r²SCAN with HSE06 band edges run on monoclinic Ba2BiTaO6, O vacancy, Wyckoff position 8j (0.03, 0.27, 0.31) (remark: further charges may be stable; The perfect crystal gains by a distortion that a defect or a carrier set off in another calculation, so it is probably unstable at 0 K, and these numbers are for the undistorted form) finished: E_ZPL (hole capture, initial charge 0) = 1.99 eV, relaxation energy E_rel (hole capture, initial charge 0) = 0.85 eV, avg. phonon energy (h⁺ capture at q = 0) = 52 meV, classical activation energy for non-radiative capture of a hole by the defect with charge 0 = 0.39 eV, peak photon energy emitted if hole capture by the 0 charge state is radiative = 1.14 eV, emission FWHM at room temperature for hole capture in charge state 0 = 0.57 eV
r²SCAN with HSE06 band edges run on y-Y2Si2O7, C-on-O substitution, Wyckoff position 2e at (0.99, 0.25, 0.34) (remark: further charges may be stable) finished: zero-phonon line energy E_ZPL for capture of an electron by the defect with charge +2 = 3.86 eV, Franck–Condon shift for electron capture at charge +2 = 1.42 eV, average phonon energy for electron capture in charge state +2 = 111 meV, lower bound on the Huang–Rhys factor S for electron capture in charge state +2 = 12.7, classical energy barrier to non-radiative electron capture by the defect in charge state +2 = 1.05 eV, peak photon energy emitted if electron capture by the +2 charge state is radiative = 2.44 eV
r²SCAN with HSE06 band edges run on antifluorite Be2C, vanadium-on-Be substitution finished: zero-phonon line energy E_ZPL for capture of an electron by the defect with charge +2 = 1.34 eV, Franck–Condon shift for electron capture at charge +2 = 0.47 eV, average phonon energy for electron capture in charge state +2 = 106 meV, lower bound on the Huang–Rhys factor S for electron capture in charge state +2 = 4.4, classical energy barrier to non-radiative electron capture by the defect in charge state +2 = 0.41 eV, peak photon energy emitted if electron capture by the +2 charge state is radiative = 0.87 eV
r²SCAN with HSE06 band edges run on CaMg2N2 (P-3m1), Co on Mg's site finished: zero-phonon line energy E_ZPL for capture of an electron by the defect with charge +1 = 2.41 eV, Franck–Condon shift for electron capture at charge +1 = 0.99 eV, average phonon energy for electron capture in charge state +1 = 50 meV, lower bound on the Huang–Rhys factor S for electron capture in charge state +1 = 19.6, peak photon energy emitted if electron capture by the +1 charge state is radiative = 1.43 eV